SnGe3Pb6 (Imm2)
functional: DFT (PBEsol)
unit-cell volume (20 atoms): 692.7 Å³
volume per atom: 34.63 Å³

Pd12Pt3Cu (P4/mmm)
functional: DFT (r2SCAN)
unit-cell volume: 237.0 Å³
number of atoms in the cell: 16

orthorhombic Ge4 Ir1 La2 Ru1 (Amm2)
functional: DFT (r2SCAN)
unit-cell volume (Z = 2): 333.6 Å³

cubic Ca6 O8 Zr1 (Fm-3m)
functional: rigid-ion Morse (force field)
unit-cell volume (60 atoms): 873.0 Å³

ScCu4Au (F-43m)
functional: DFT (LDA)
unit-cell volume (Z = 4): 314.2 Å³

monoclinic InSe (C2/m)
functional: PBE+D3(BJ)
unit-cell volume: 207.3 Å³
number of atoms in the cell: 8

hcp Ag (P63/mmc)
functional: optB88-vdW
unit-cell volume: 35.31 Å³
number of atoms in the cell: 2

rhombohedral Cr3 Ga2 Mo3 (R32)
functional: DFT (PBEsol)
unit-cell volume (hexagonal axes): 320.7 Å³
number of formula units Z: 3

orthorhombic S4 Zr3 (Cmmm)
functional: DFT (r2SCAN)
unit-cell volume (Z = 2): 275.7 Å³

trigonal ordered PtS1.5Se0.5 (P3m1)
functional: optB88-vdW
unit-cell volume: 123.4 Å³
number of atoms in the cell: 6

triclinic Al2 Cd1 Se1 Te3 (P1)
functional: DFT (PBEsol)
unit-cell volume: 210.7 Å³
number of atoms in the cell: 7
volume per atom: 30.11 Å³

pyrochlore Sn2Ta2O7
functional: SevenNet-0 (machine-learned potential)
unit-cell volume: 1239 Å³
number of atoms in the cell: 88
volume per atom: 14.08 Å³

Bi5AsSe3Te3 (P3m1)
functional: DFT (LDA)
unit-cell volume: 351.1 Å³
number of formula units Z: 1

orthorhombic Se4 Te4 Ti1 W3 (Pmm2)
functional: r2SCAN+rVV10
unit-cell volume: 284.1 Å³
number of formula units Z: 1

triclinic Fe1 O8 P2 V1 (P1)
functional: r2SCAN+U
unit-cell volume: 427.0 Å³
number of atoms in the cell: 36
volume per atom: 11.86 Å³

LiTaO3 (Pm-3m)
functional: DFT (r2SCAN)
unit-cell volume: 60.70 Å³
number of atoms in the cell: 5
volume per atom: 12.14 Å³

rhombohedral Al2 As1 Sb1 (R3m)
functional: SevenNet-0 (machine-learned potential)
unit-cell volume (hexagonal axes): 319.1 Å³
number of formula units Z: 3

trigonal C1 Hf1 Mo2 N2 (P-3m1)
functional: DFT (PBEsol)
unit-cell volume: 62.74 Å³
number of atoms in the cell: 6

hexagonal Hg1 S1 (P6_3mc)
functional: PET-OMat-S (machine-learned potential)
unit-cell volume: 539.7 Å³
number of atoms in the cell: 20

tetragonal Ag1 Ga2 Zn5 (I4/mmm)
functional: DFT (r2SCAN)
unit-cell volume (Z = 2): 246.4 Å³

tetragonal Ir1 Si2 Ti2 (P4/mbm)
functional: DFT (PBEsol)
unit-cell volume (10 atoms): 143.7 Å³

tetragonal Ba3 Cd2 Li5 (P4/mbm)
functional: DFT (r2SCAN)
unit-cell volume: 671.0 Å³
number of formula units Z: 2
volume per atom: 33.55 Å³

orthorhombic Cs2 Cu2 Sn1 Te4 (C222)
functional: DFT (PBEsol)
unit-cell volume: 590.4 Å³
number of atoms in the cell: 18

TaV3Pd4 (P-1)
functional: PET-OMAD-S (machine-learned potential)
unit-cell volume: 231.3 Å³
number of atoms in the cell: 16